Calculated properties

Task: estimate the r2SCAN result for the Mg-Rh-Bi compound Mg6Rh5Bi in Immm, No. 71.
Answer: electrons per atom (filled shells, Rh 4d) 8.9, band centre from the Fermi level (filled shells, Rh 4d) -2.04 eV, electrons per atom (filled shells, Bi 6s) 1.8, band centre from the Fermi level (filled shells, Bi 6s) -11.86 eV, electrons per atom (filled shells, Bi 6p) 4.0 and band centre from the Fermi level (filled shells, Bi 6p) -4.02 eV

Task: estimate the r2SCAN result for ScMn2Pd9 in P4/mmm.
Answer: electrons per atom (filled shells, Sc 3d) 1.7, band centre from the Fermi level (filled shells, Sc 3d) -2.68 eV, electrons per atom (filled shells, Mn 3d) 5.4, band centre from the Fermi level (filled shells, Mn 3d) -2.95 eV, electrons per atom (filled shells, Pd 4d) 9.4 and band centre from the Fermi level (filled shells, Pd 4d) -2.71 eV

Q: What does r2SCAN give for Li2PbMg3O6 in C2/m?
A: The electrons per atom (filled shells, Pb 6s) is 0.9, the band centre from the valence band top (filled shells, Pb 6s) is -6.81 eV, the electrons per atom (filled shells, Pb 6p) is 1.0, the band centre from the valence band top (filled shells, Pb 6p) is -3.34 eV, the electrons per atom (filled shells, O 2p) is 5.3 and the band centre from the valence band top (filled shells, O 2p) is -1.63 eV.

Q: What does r2SCAN give for the Ti-Zn-In compound Ti12ZnIn3 in P4/mmm, No. 123?
A: The electrons per atom (filled shells, In 5p) is 2.9 and the band centre from the Fermi level (filled shells, In 5p) is -2.45 eV.

Q: What does r2SCAN give for the Mg-Pt-Ag compound Mg6PtAg3 in P21/m, No. 11?
A: The electrons per atom (filled shells, Pt 5d) is 9.5, the band centre from the Fermi level (filled shells, Pt 5d) is -3.29 eV, the electrons per atom (filled shells, Ag 4d) is 9.9 and the band centre from the Fermi level (filled shells, Ag 4d) is -5.40 eV.

Task: estimate the r2SCAN result for hafnium nickel arsenide (Hf4NiAs) in I422, No. 97.
Answer: electrons per atom (filled shells, As 4p) 3.7 and band centre from the Fermi level (filled shells, As 4p) -4.53 eV

Task: estimate the r2SCAN+rVV10 result for strontium protactinium bromide (SrPaBr6) in C2/c, No. 15.
Answer: electrons per atom (filled shells, Pa 6d) 2.2, electrons per atom (filled shells, Pa 5f) 1.8, band centre from the valence band top (filled shells, Pa 5f) -1.30 eV, electrons per atom (filled shells, Br 4p) 5.4 and band centre from the valence band top (filled shells, Br 4p) -3.36 eV

Task: estimate the r2SCAN+rVV10 result for C4H22Cl3O10Pr in P-1.
Answer: electrons per atom (filled shells, O 2p) 4.9, band centre from the valence band top (filled shells, O 2p) -3.87 eV, electrons per atom (filled shells, Cl 3p) 5.6 and band centre from the valence band top (filled shells, Cl 3p) -0.80 eV

Task: estimate the r2SCAN result for yttrium iridium germanide (Y5IrGe2) in Pnma, No. 62.
Answer: electrons per atom (filled shells, Ge 4p) 3.3 and band centre from the Fermi level (filled shells, Ge 4p) -1.99 eV

Q: What does r2SCAN give for rubidium mercury palladium fluoride (RbHgPd2F8) in P-1, No. 2?
A: The electrons per atom (filled shells, Rb 4p) is 6.0, the band centre from the valence band top (filled shells, Rb 4p) is -8.31 eV, the electrons per atom (filled shells, Hg 5d) is 9.9, the band centre from the valence band top (filled shells, Hg 5d) is -5.17 eV, the electrons per atom (filled shells, Pd 4d) is 8.1 and the band centre from the valence band top (filled shells, Pd 4d) is -2.06 eV.

Task: estimate the r2SCAN result for yttrium manganese iron boride (YMnFeB2) in I-4m2, No. 119.
Answer: electrons per atom (filled shells, B 2p) 2.6 and band centre from the Fermi level (filled shells, B 2p) -2.96 eV

Q: What does r2SCAN+rVV10 give for TiBi4 in P4/mcc?
A: The electrons per atom (filled shells, Ti 3d) is 3.0, the band centre from the Fermi level (filled shells, Ti 3d) is -1.15 eV, the electrons per atom (filled shells, Bi 6s) is 1.9, the band centre from the Fermi level (filled shells, Bi 6s) is -10.76 eV, the electrons per atom (filled shells, Bi 6p) is 3.2 and the band centre from the Fermi level (filled shells, Bi 6p) is -2.56 eV.